Calculations on ZrFeSb [Pnma] with r2SCAN yield a total spin moment per formula unit of 0.00 μB.
Calculations on Lu₅TaN₆ [C2/m] with r2SCAN yield a total magnetic moment of 0.00 μB per formula unit.
With r²SCAN+rVV10, we obtain for Sr₂GaHf₂N₅ [P3m1] a total magnetic moment of 0.00 μB/formula unit.
Calculations on HfZrRuCo [F-43m] with MS0 (remark: another spin order may be lower) yield a net magnetisation per formula unit of 1.14 μ_B.
Calculations on Nb₆Mo₃Ru [P2₁/m] with r²SCAN+rVV10 yield a net moment per formula unit of 0.00 μB.
Calculations on MnOs [Pm-3m] with r2SCAN yield a net magnetisation per formula unit of 3.03 μ_B.
With r2SCAN, we obtain for CaPdScO₄ [C2/c] a total spin moment of 0.00 μB/formula unit.
With r2SCAN, we obtain for SrCdO2 [Pmmn] a total magnetic moment per formula unit of 0.00 μB.
With r2SCAN, we obtain for La₂Ni₃IrAs₄ [P-4m2] a magnetic moment per formula unit of 1.25 μB.
With PBE, we obtain for Fe₂MnGa [Fm-3m] (remark: in its own antiferromagnetic order) a net magnetic moment of 0.00 μB per formula unit.
With HSE06, we obtain for thortveitite-type Zn₂P₂O₇ a magnetic moment of 0.00 μB per formula unit.
Calculations on Pt₅Cu₃P₂ [I4/mmm] with r2SCAN yield a magnetic moment of 0.00 μB/formula unit.
Calculations on AgNiGe₂O₆ [C2/c] with PBE+U yield a total magnetic moment of 0.00 μB/formula unit.
With r2SCAN, we obtain for AgIn₃As₂Se₂ [P-4m2] a net magnetisation per formula unit of 0.00 μ_B.
With PBEsol+SOC, we obtain for Sr₂CuI₆ [C2/m] a magnetic moment per formula unit of 0.41 μB.
Calculations on Mn₃Sn [P6₃/mmc] with PBEsol (remark: other calculations of this phase find no net moment) yield a total spin moment per formula unit of 5.05 μB.
With r²SCAN+rVV10, we obtain for SiO [P4/nmm] a total magnetic moment of 0.00 μB per formula unit.
With r2SCAN, we obtain for Ba₃Si₄B₄O₁₇ [C2/c] a net magnetisation per formula unit of 0.00 μ_B.
With r2SCAN, we obtain for TaReO₆ [P2₁] a magnetic moment of 0.00 μB per formula unit.
With HSE06, we obtain for D03 Fe₃Ga [Fm-3m] (remark: doubtful: the cells may be in different spin or electronic states, so their differences needn't come from the stated change) a total magnetic moment of 8.47 μB per formula unit.
With r2SCAN, we obtain for Cu2Si3P5 [C2] a magnetic moment per formula unit of 0.00 μB.
Calculations on Sr26CaO27 [Fm-3m] with r²SCAN0 yield a total magnetic moment of 0.00 μB per formula unit.
With r2SCAN, we obtain for Ce2Ni2Sn [Immm] a net moment per formula unit of 2.01 μB.
Calculations on Sc2Hf3C4N [R-3m] with r2SCAN yield a magnetic moment per formula unit of 0.00 μB.